Crystal, Symmetry, Functional, Result
MgTiWP3O12, "Cc, monoclinic", r2SCAN+U shifted to the HSE06 gap, "calculated excess of the optical onset over the energy gap 0.17 eV; optical absorption edge at 10 μm⁻¹ (direct transitions only) 4.82 eV; linear absorption coefficient (direct transitions, 589 nm) 1.5 per μm; ideal solar cell efficiency η (thickness L = 0.5 μm, direct absorption) 12.7 %"
NpO2I, "P21/m, monoclinic", r2SCAN+rVV10 shifted to the HSE06 gap, "calculated excess of the optical onset over the energy gap 0.13 eV; optical absorption edge at 10 μm⁻¹ (direct transitions only) 2.14 eV; linear absorption coefficient (direct transitions, 589 nm) 8.7 per μm; ideal solar cell efficiency η (thickness L = 0.5 μm, direct absorption) 26.1 %"
Au3CsTe2, "P-3m1, trigonal", r2SCAN+rVV10 shifted to the HSE06 gap, "calculated excess of the optical onset over the energy gap 0.24 eV; optical absorption edge at 10 μm⁻¹ (direct transitions only) 2.87 eV; linear absorption coefficient (direct transitions, 589 nm) 0.00 per μm; ideal solar cell efficiency η (thickness L = 0.5 μm, direct absorption) 7.8 %"
InScSr2Se5, "Cmc21, orthorhombic", r2SCAN+rVV10 shifted to the HSE06 gap, "calculated excess of the optical onset over the energy gap 0.11 eV; optical absorption edge at 10 μm⁻¹ (direct transitions only) 3.12 eV; linear absorption coefficient (direct transitions, 589 nm) 0.00 per μm; ideal solar cell efficiency η (thickness L = 0.5 μm, direct absorption) 13.9 %"
Sr7Mn7O20, P2/m, r2SCAN+U shifted to the HSE06 gap, "calculated excess of the optical onset over the energy gap 0.21 eV; optical absorption edge at 10 μm⁻¹ (direct transitions only) 2.09 eV; ideal solar cell efficiency η (thickness L = 0.5 μm, direct absorption) 19.6 %"
Co(SO4)2, C2/m, r2SCAN+U+rVV10 shifted to the HSE06 gap, "calculated excess of the optical onset over the energy gap 0.12 eV; optical absorption edge at 10 μm⁻¹ (direct transitions only) 2.44 eV; linear absorption coefficient (direct transitions, 589 nm) 0.00 per μm; ideal solar cell efficiency η (thickness L = 0.5 μm, direct absorption) 12.9 %"
NaAg2SnF8, P2/m, r2SCAN+rVV10 shifted to the HSE06 gap, calculated excess of the optical onset over the energy gap 0.03 eV; optical absorption edge at 10 μm⁻¹ (direct transitions only) 1.22 eV
LiSb3O4Br2, "Amm2, orthorhombic", r2SCAN shifted to the HSE06 gap, "calculated excess of the optical onset over the energy gap 1.06 eV; optical absorption edge at 10 μm⁻¹ (direct transitions only) 3.70 eV; linear absorption coefficient (direct transitions, 589 nm) 0.00 per μm; ideal solar cell efficiency η (thickness L = 0.5 μm, direct absorption) 0.7 %"